Computed values

compound	symmetry	method	remark	result
orthorhombic In7N3As3Sb	Imm2	HSEsol	-	cell volume (28 atoms) 619.8 Å³
monoclinic Ag3AuSn	Cm	DFT-PBEsol	-	cell volume 178.7 Å³; number of formula units Z 2; volume per atom 17.87 Å³
HfW2N	P4/nmm	DFT-HSE06	-	cell volume 110.6 Å³; number of formula units Z 2
tetragonal Ag2TlSe2	I4/mmm	DFT-r2SCAN	-	cell volume (Z = 2) 245.8 Å³
tetragonal V4W3Os5	P4/mmm	DFT-r2SCAN	-	cell volume (12 atoms) 170.0 Å³
monoclinic AlInGa4P4As2	Cm	GFN1-xTB (tight binding)	-	cell volume 550.1 Å³; number of formula units Z 2; volume per atom 22.92 Å³
orthorhombic InAl3Sb2As2	Amm2	DFT-PBE	-	cell volume 450.2 Å³; number of formula units Z 2
monoclinic BiCd2As3Cl4	Pm	r2SCAN+D4	-	cell volume 272.2 Å³; number of formula units Z 1
monoclinic ZnIn2Te2Se2	C2	DFT-PBEsol	-	cell volume 416.8 Å³; number of atoms in the cell 14
Ga2AlSb2As	P3m1	DFT-PBE	-	cell volume 334.3 Å³; number of formula units Z 2
Pb2CoZnO4	P4/mmm	rVV10	-	cell volume (8 atoms) 126.3 Å³
tetragonal K2MgGeSe4	I-42m	DFT-r2SCAN	-	cell volume (Z = 2) 434.5 Å³
tetragonal La2HfRuAs2O2	P-4m2	TM	-	cell volume (8 atoms) 150.7 Å³
orthorhombic WNbO4	Cmmm	CHGNet 0.3.0 (machine-learned potential)	doubtful: it relaxed to a cell whose proportions differ from the given one's by over 8%	cell volume (Z = 2) 150.9 Å³
monoclinic La2ScInO6	P21/c	DFT-PBEsol	-	cell volume (Z = 2) 270.3 Å³
tetragonal LaAgMg3In2	P-4m2	DFT-PBEsol	-	cell volume (Z = 1) 170.7 Å³; volume per atom 24.38 Å³
monoclinic Nb2CoPd3	C2	DFT-PBEsol	-	cell volume 175.4 Å³; number of formula units Z 2
luzonite Al0.25Ga0.75As	-	WC	-	cell volume 184.0 Å³; number of atoms in the cell 8; volume per atom 22.99 Å³
orthorhombic Sn4SSe2Te	Pmmm	PET-OMat-S (machine-learned potential)	-	cell volume 226.4 Å³; number of atoms in the cell 8; volume per atom 28.30 Å³
orthorhombic Sc3CoPd2Ag3Zn3	Imm2	DFT-PBEsol	-	cell volume 377.8 Å³; number of atoms in the cell 24; volume per atom 15.74 Å³
tetragonal Mg2HgCdSe4	P-4m2	r2SCAN+rVV10	-	cell volume 437.6 Å³; number of atoms in the cell 16
Cs2SrBe2F8	R-3m	DFT-PBEsol	-	cell volume (hexagonal axes) 616.5 Å³; number of atoms in the cell 39; volume per atom 15.81 Å³
triclinic C29H4	P-1	r2SCAN+rVV10	-	cell volume 541.9 Å³; number of atoms in the cell 66; volume per atom 8.210 Å³
orthorhombic CdSnZn2Te4	Ama2	SevenNet-l3i5 (machine-learned potential)	-	cell volume (32 atoms) 1116 Å³